Simulation summary

Compound; Symmetry; Method; Result
Ge3Hf5P; P6_3/mcm, hexagonal; r²SCAN; "unscreened plasma energy of free electrons 3.27 eV; least unscreened plasma energy over polarisations 2.73 eV; lowest plasmon 19.04 eV; sunlight absorbed by an opaque piece 47 %; daylight through a 10 nm film 21 %; width of hyperbolic range 0.00 eV"
GeSe4Y5; I4/m, tetragonal; r²SCAN; "unscreened plasma energy of free electrons 4.80 eV; least unscreened plasma energy over polarisations 4.64 eV; lowest plasmon 1.70 eV; width of clear window above plasmon 0.00 eV; sunlight absorbed by an opaque piece 50 %; daylight through a 10 nm film 60 %"
P3PtSe4Y8; R-3m, rhombohedral; r²SCAN; "unscreened plasma energy of free electrons 1.99 eV; lowest plasmon 16.23 eV; sunlight absorbed by an opaque piece 61 %; daylight through a 10 nm film 65 %; width of hyperbolic range 0.00 eV; mean interband ε2 from 800 to 2500 nm 18"